formula & space group & functional & result \\
\hline
Ta(BF$_{4}$)F$_{4}$ & I-42m, tetragonal & r2SCAN+rVV10 & net magnetization 0.0 μB per atom \\
Ta$_{3}$W$_{6}$NbCo$_{2}$ & Immm, orthorhombic & PET-OMat-S (machine-learned potential) & lowest optical phonon frequency at Γ (imaginary shown as negative) 97.05 cm^-1 \\
TaNbMo$_{2}$P$_{4}$ & Pmm2, orthorhombic & mBEEF & N(E) within ~0.2 eV of E$_{F}$ 0.402 states/eV per atom \\
Te$_{2}$Se & P6$_{3}$mc, hexagonal & GLLB-SC & calculated direct band gap 0.943 eV \\